{"formula": "CsRbAt2O6", "sg": "Pm", "xc": "r²SCAN", "conduction-band effective mass along c [m_e]": 0.31, "electron m* (∥ b) [m_e]": 0.42, "electron effective mass m_e* along the a direction [m_e]": 0.83}
{"formula": "C13H14FNO6", "sg": "P-1", "xc": "r2SCAN+rVV10", "electron effective mass m_e* along the a direction [m_e]": 3.6, "effective mass of electrons (6° from the normal to the a–c plane) [m_e]": 19}
{"formula": "Cd2(BO3)(OH)·H2O", "sg": "P1", "xc": "r²SCAN", "electron effective mass m_e* at 10° to [111] [m_e]": 0.39, "electron effective mass m_e* at 23° to [1−11] [m_e]": 0.40, "electron effective mass m_e* at 6° to [10−1] [m_e]": 0.46}
{"formula": "Cd2GeSe4", "sg": "I-4", "xc": "r2SCAN+rVV10", "electron mass m* in the basal (ab) plane [m_e]": 0.15, "conduction-band effective mass along c [m_e]": 0.16}